First-principles data

- NiIn2AlO6 (R3): PBEsol+SOC (remark: another spin order may be lower) magnetic moment per formula unit 1.00 μB